Computed values

compound	space group	theory	result
B4 Mo3 O12 Pb1	No. 5	r2SCAN+U	number of 6s electrons per lead atom in filled states 1.9; occupied Pb 6s band center relative to the valence band maximum -5.83 eV; number of 6p electrons per lead atom in filled states 0.8; occupied Pb 6p band center relative to the valence band maximum -4.33 eV; number of 4d electrons per molybdenum atom in filled states 3.9; occupied Mo 4d band center relative to the valence band maximum -3.00 eV
Ir1 Ni4 Pt5	No. 123	r2SCAN	number of 3d electrons per nickel atom in filled states 8.7; E_F-referenced center of mass of the occupied Ni 3d partial DOS -2.04 eV; number of 5d electrons per iridium atom in filled states 7.9; E_F-referenced center of mass of the occupied Ir 5d partial DOS -3.44 eV; number of 5d electrons per platinum atom in filled states 9.0; E_F-referenced center of mass of the occupied Pt 5d partial DOS -3.81 eV
Au2 Cs1 P2 Rb3	No. 6	r2SCAN+rVV10	number of 5p electrons per cesium atom in filled states 5.9; occupied Cs 5p band center relative to the valence band maximum -9.80 eV; number of 4p electrons per rubidium atom in filled states 6.0; occupied Rb 4p band center relative to the valence band maximum -12.53 eV; number of 5d electrons per gold atom in filled states 9.7; occupied Au 5d band center relative to the valence band maximum -4.10 eV
Ba1 Cl6 Cs1 In1	No. 163	r2SCAN+rVV10	number of 5p electrons per indium atom in filled states 1.4; number of 3p electrons per chlorine atom in filled states 5.6; occupied Cl 3p band center relative to the valence band maximum -0.80 eV
LaIrC2	Cc	r2SCAN	number of 2p electrons per carbon atom in filled states 3.1; E_F-referenced center of mass of the occupied C 2p partial DOS -5.44 eV
Al1 Cu2 Ga1 Sr1	No. 129	r2SCAN	number of 3d electrons per copper atom in filled states 9.7; E_F-referenced center of mass of the occupied Cu 3d partial DOS -3.29 eV; number of 4s electrons per gallium atom in filled states 1.4; E_F-referenced center of mass of the occupied Ga 4s partial DOS -6.02 eV; number of 4p electrons per gallium atom in filled states 2.5; E_F-referenced center of mass of the occupied Ga 4p partial DOS -2.56 eV
SrCo2O4	Pmmn	r2SCAN+U	number of 3d electrons per cobalt atom in filled states 7.2; occupied Co 3d band center relative to the valence band maximum -1.97 eV; number of 2p electrons per oxygen atom in filled states 5.1; occupied O 2p band center relative to the valence band maximum -3.17 eV
Al2 Ge1 Zr1	No. 139	r2SCAN	number of 4p electrons per germanium atom in filled states 2.6; E_F-referenced center of mass of the occupied Ge 4p partial DOS -4.00 eV
Br6 Hg1 K4	No. 128	r2SCAN+rVV10	number of 3p electrons per potassium atom in filled states 6.0; occupied K 3p band center relative to the valence band maximum -12.07 eV; number of 5d electrons per mercury atom in filled states 9.9; occupied Hg 5d band center relative to the valence band maximum -5.64 eV; number of 4p electrons per bromine atom in filled states 5.7; occupied Br 4p band center relative to the valence band maximum -1.15 eV
Ba2 In5 Zn3	No. 115	r2SCAN	number of 5p electrons per barium atom in filled states 6.0; E_F-referenced center of mass of the occupied Ba 5p partial DOS -13.81 eV; number of 3d electrons per zinc atom in filled states 10; E_F-referenced center of mass of the occupied Zn 3d partial DOS -7.32 eV; number of 5s electrons per indium atom in filled states 1.3; E_F-referenced center of mass of the occupied In 5s partial DOS -5.45 eV
La2Co3Si	R-3m	r2SCAN	number of 5d electrons per lanthanum atom in filled states 2.5; E_F-referenced center of mass of the occupied La 5d partial DOS -2.66 eV; number of 4f electrons per lanthanum atom in filled states 0.3; E_F-referenced center of mass of the occupied La 4f partial DOS -1.60 eV; number of 3d electrons per cobalt atom in filled states 7.9; E_F-referenced center of mass of the occupied Co 3d partial DOS -1.66 eV
As4 Mg1 Pd6	No. 187	r2SCAN	number of 4d electrons per palladium atom in filled states 9.2; E_F-referenced center of mass of the occupied Pd 4d partial DOS -3.58 eV; number of 4s electrons per arsenic atom in filled states 1.7; E_F-referenced center of mass of the occupied As 4s partial DOS -11.77 eV; number of 4p electrons per arsenic atom in filled states 3.6; E_F-referenced center of mass of the occupied As 4p partial DOS -4.46 eV
Ga4 Nb2 Sc1	No. 139	r2SCAN	number of 4p electrons per gallium atom in filled states 2.2; E_F-referenced center of mass of the occupied Ga 4p partial DOS -3.12 eV
Na3SbF6	P21/c	r2SCAN	number of 5s electrons per antimony atom in filled states 1.8; occupied Sb 5s band center relative to the valence band maximum -5.61 eV; number of 5p electrons per antimony atom in filled states 1.0; occupied Sb 5p band center relative to the valence band maximum -5.27 eV; number of 2p electrons per fluorine atom in filled states 5.7; occupied F 2p band center relative to the valence band maximum -3.81 eV
Bi2 Hf6 Pd1	No. 189	r2SCAN	number of 6p electrons per bismuth atom in filled states 3.5; E_F-referenced center of mass of the occupied Bi 6p partial DOS -3.95 eV
Ba1 Ni1 Zn4	No. 71	r2SCAN	number of 5p electrons per barium atom in filled states 6.0; E_F-referenced center of mass of the occupied Ba 5p partial DOS -14.00 eV; number of 3d electrons per nickel atom in filled states 9.1; E_F-referenced center of mass of the occupied Ni 3d partial DOS -1.96 eV; number of 3d electrons per zinc atom in filled states 10; E_F-referenced center of mass of the occupied Zn 3d partial DOS -7.33 eV
O6 Po1 Sr2 Zn1	No. 12	r2SCAN	number of 3d electrons per zinc atom in filled states 9.9; occupied Zn 3d band center relative to the valence band maximum -4.34 eV; number of 6p electrons per polonium atom in filled states 1.3; occupied Po 6p band center relative to the valence band maximum -4.69 eV; number of 2p electrons per oxygen atom in filled states 5.2; occupied O 2p band center relative to the valence band maximum -1.86 eV
Zr2CuGe4	Cmcm	r2SCAN	number of 4d electrons per zirconium atom in filled states 3.2; E_F-referenced center of mass of the occupied Zr 4d partial DOS -2.45 eV; number of 3d electrons per copper atom in filled states 9.7; E_F-referenced center of mass of the occupied Cu 3d partial DOS -3.34 eV; number of 4s electrons per germanium atom in filled states 1.4; E_F-referenced center of mass of the occupied Ge 4s partial DOS -8.80 eV
C₁₄H₁₈N₂OS	No. 2	r2SCAN+rVV10	number of 2p electrons per carbon atom in filled states 2.8; occupied C 2p band center relative to the valence band maximum -5.23 eV; number of 1s electrons per hydrogen atom in filled states 0.7; occupied H 1s band center relative to the valence band maximum -5.56 eV; number of 2p electrons per oxygen atom in filled states 4.1; occupied O 2p band center relative to the valence band maximum -4.85 eV
Bi2 Ir1 Mn1 O8	No. 65	r2SCAN+U	number of 5d electrons per iridium atom in filled states 6.4; E_F-referenced center of mass of the occupied Ir 5d partial DOS -4.27 eV; number of 2p electrons per oxygen atom in filled states 4.9; E_F-referenced center of mass of the occupied O 2p partial DOS -4.02 eV
Ag1 La3 Pd1	No. 2	r2SCAN	number of 5d electrons per lanthanum atom in filled states 2.2; E_F-referenced center of mass of the occupied La 5d partial DOS -1.45 eV; number of 4f electrons per lanthanum atom in filled states 0.1; E_F-referenced center of mass of the occupied La 4f partial DOS -1.60 eV; number of 4d electrons per palladium atom in filled states 9.1; E_F-referenced center of mass of the occupied Pd 4d partial DOS -3.59 eV
Fe2Rh3	C2/m	r2SCAN	number of 3d electrons per iron atom in filled states 6.5; E_F-referenced center of mass of the occupied Fe 3d partial DOS -3.38 eV; number of 4d electrons per rhodium atom in filled states 8.3; E_F-referenced center of mass of the occupied Rh 4d partial DOS -2.87 eV
C2 N1 Nb4 Sn1	No. 187	r2SCAN	number of 4d electrons per niobium atom in filled states 3.7; E_F-referenced center of mass of the occupied Nb 4d partial DOS -3.60 eV; number of 5s electrons per tin atom in filled states 1.4; E_F-referenced center of mass of the occupied Sn 5s partial DOS -8.04 eV; number of 5p electrons per tin atom in filled states 2.6; E_F-referenced center of mass of the occupied Sn 5p partial DOS -3.94 eV
Mn1 Ru1 Sn1 Ti1	No. 119	r2SCAN	number of 3d electrons per titanium atom in filled states 2.9; occupied Ti 3d band center relative to the valence band maximum -1.97 eV; number of 3d electrons per manganese atom in filled states 5.7; occupied Mn 3d band center relative to the valence band maximum -3.01 eV; number of 4d electrons per ruthenium atom in filled states 7.6; occupied Ru 4d band center relative to the valence band maximum -2.46 eV